Computed values

monoclinic uranium rhenium carbide U₂Re₂C₃ (C2/m) | DFT-r2SCAN | DOS at the Fermi level (SOC included) 0.49 per eV per atom
Pd6PtGa (P4/mmm) | DFT-r2SCAN | DOS at the Fermi level (SOC included) 1.03 per eV per atom
hexagonal Hf-Rh-In compound Hf₃Rh₂In₃ (P6̄2m) | DFT-r2SCAN | DOS at the Fermi level (SOC included) 0.38 per eV per atom
tetragonal zirconium antimonide Zr₈Sb (I4/mmm) | DFT-r2SCAN | DOS at the Fermi level (SOC included) 0.96 per eV per atom
triclinic W-Rh-Ir compound WRh₅Ir₄ (P1) | DFT-r2SCAN | DOS at the Fermi level (SOC included) 0.96 per eV per atom | cohesive energy Ec including the spin-orbit interaction 6.07 eV/atom
IrZn3 (I4/mmm) | DFT-r2SCAN | DOS at the Fermi level (SOC included) 0.31 per eV per atom | cohesive energy Ec including the spin-orbit interaction 2.96 eV/atom
monoclinic Cr-Au compound CrAu₅ (Cm) | DFT-r2SCAN | DOS at the Fermi level (SOC included) 0.34 per eV per atom
tetragonal Zr-Pd-Au compound ZrPd₄Au₄ (I4/mmm) | DFT-r2SCAN | DOS at the Fermi level (SOC included) 0.24 per eV per atom
triclinic Ni-Ir-Zn compound Ni₇IrZn₄ (P1̄) | DFT-r2SCAN | DOS at the Fermi level (SOC included) 0.75 per eV per atom | cohesive energy Ec including the spin-orbit interaction 3.82 eV/atom
monoclinic AlSi₂Te₆ (C2/c) | r²SCAN+rVV10 | DOS at the Fermi level (SOC included) 0.31 per eV per atom
monoclinic silver iridium fluoride Ag₂IrF₈ (C2/m) | r²SCAN+rVV10 | DOS at the Fermi level (SOC included) 0.54 per eV per atom
PuCuIn5 (P4/mmm) | DFT-r2SCAN | DOS at the Fermi level (SOC included) 0.68 per eV per atom
CsK2Pt3P2 (R-3m) | r²SCAN+rVV10 | DOS at the Fermi level (SOC included) 0.60 per eV per atom
orthorhombic scandium iridium germanide Sc₆Ir₅Ge (Immm) | DFT-r2SCAN | DOS at the Fermi level (SOC included) 0.29 per eV per atom
Ta4NbW3 (Pmmm) | DFT-r2SCAN | DOS at the Fermi level (SOC included) 0.89 per eV per atom | cohesive energy Ec including the spin-orbit interaction 7.47 eV/atom
monoclinic barium indium gallium antimonide Ba₂InGa₂Sb₄ (C2/m) | r²SCAN+rVV10 | DOS at the Fermi level (SOC included) 0.19 per eV per atom
tetragonal ordered BaMg₀.₅Zn₁.₅Pt₂ (P4̄m2) | DFT-r2SCAN | DOS at the Fermi level (SOC included) 0.29 per eV per atom
TaNi15Cu4 (P4/mmm) | DFT-r2SCAN | DOS at the Fermi level (SOC included) 0.73 per eV per atom | cohesive energy Ec including the spin-orbit interaction 4.60 eV/atom
tetragonal Ba-Au-In-Ga compound Ba₂AuIn₃Ga₄ (P4̄m2) | DFT-r2SCAN | DOS at the Fermi level (SOC included) 0.33 per eV per atom
monoclinic Au-In-Sn compound Au₆In₂Sn (C2/m) | DFT-r2SCAN | DOS at the Fermi level (SOC included) 0.30 per eV per atom
BiPt2Se3 (P-3m1) | r²SCAN+rVV10 | DOS at the Fermi level (SOC included) 0.35 per eV per atom
hexagonal yttrium iridium aluminum germanide Y₃IrAl₃Ge₂ (P6̄2m) | DFT-r2SCAN | DOS at the Fermi level (SOC included) 0.24 per eV per atom
tetragonal W-Be compound WBe₁₂ (I4/mmm) | DFT-r2SCAN | DOS at the Fermi level (SOC included) 0.09 per eV per atom | cohesive energy Ec including the spin-orbit interaction 4.19 eV/atom
tetragonal Mn-Ni-Pt compound Mn₃NiPt₄ (I4/mmm) | DFT-r2SCAN | DOS at the Fermi level (SOC included) 0.44 per eV per atom | cohesive energy Ec including the spin-orbit interaction 4.95 eV/atom
tetragonal Mg-Zr-Ir compound MgZrIr₂ (P4/mmm) | DFT-r2SCAN | DOS at the Fermi level (SOC included) 0.17 per eV per atom | cohesive energy Ec including the spin-orbit interaction 5.80 eV/atom
hexagonal Ca-Hf-Cu-Al compound CaHfCu₄Al₂ (P6̄m2) | DFT-r2SCAN | DOS at the Fermi level (SOC included) 0.43 per eV per atom | cohesive energy Ec including the spin-orbit interaction 4.14 eV/atom
monoclinic yttrium platinum sulfide Y₆Pt₂S (P2₁/c) | DFT-r2SCAN | DOS at the Fermi level (SOC included) 0.81 per eV per atom | cohesive energy Ec including the spin-orbit interaction 5.33 eV/atom
monoclinic thallium cobalt technetium oxide TlCoTc₂O₈ (C2/m) | r²SCAN+U | DOS at the Fermi level (SOC included) 0.24 per eV per atom
orthorhombic barium strontium copper telluride BaSrCuTe₃ (Cmcm) | r²SCAN+rVV10 | DOS at the Fermi level (SOC included) 0.48 per eV per atom
Rb2Tl2Te2Se (C2/m) | r²SCAN+rVV10 | DOS at the Fermi level (SOC included) 0.04 per eV per atom
Cs2KSnSb2 (Ibam) | r²SCAN+rVV10 | DOS at the Fermi level (SOC included) 0.34 per eV per atom
orthorhombic cerium platinum silicide Ce₂Pt₇Si₄ (Pnma) | DFT-r2SCAN | DOS at the Fermi level (SOC included) 0.56 per eV per atom